Compound, Space group, Method, Result
Cs3RhCl6, No. 12, r2SCAN+rVV10, elastic constant (C11) 31.6 GPa; elastic constant (C12) 8.2 GPa; elastic constant (C13) 18.5 GPa; elastic constant (C22) 31.4 GPa; elastic constant (C23) 20.4 GPa; elastic constant (C33) 28.3 GPa
Pd3PtIn2Te6, No. 164, r2SCAN+rVV10, elastic constant (C11) 106 GPa; elastic constant (C12) 38.2 GPa; elastic constant (C13) 35.3 GPa; elastic constant (C33) 57.4 GPa; elastic constant (C44) 25.1 GPa; elastic constant (C14) 14.6 GPa
Na2CrO4 (sodium chromate), No. 63, r²SCAN, elastic constant (C11) 77.5 GPa; elastic constant (C12) 12.5 GPa; elastic constant (C13) 28.4 GPa; elastic constant (C22) 82.7 GPa; elastic constant (C23) 34.6 GPa; elastic constant (C33) 103 GPa
NiPd6Al2, Fmmm, r²SCAN, elastic constant (C44) 86.4 GPa; elastic constant (C55) 60.2 GPa; elastic constant (C66) 93.8 GPa
Co6OF11, No. 38, r2SCAN+U, elastic constant (C44) 5.6 GPa; elastic constant (C55) 45.6 GPa; elastic constant (C66) 39.8 GPa
NiPd(BO3)2, No. 148, r2SCAN+U, elastic constant (C11) 391 GPa; elastic constant (C12) 129 GPa; elastic constant (C13) 111 GPa; elastic constant (C33) 220 GPa; elastic constant (C44) 86.6 GPa; elastic constant (C14) 33.5 GPa
Cu4Sb, No. 87, r²SCAN, elastic constant (C11) 165 GPa; elastic constant (C12) 90.8 GPa; elastic constant (C13) 105 GPa; elastic constant (C33) 161 GPa; elastic constant (C44) 44.6 GPa; elastic constant (C66) 10.9 GPa
Y3Ir8B6, Fmmm, r²SCAN, elastic constant (C44) 118 GPa; elastic constant (C55) 116 GPa; elastic constant (C66) 134 GPa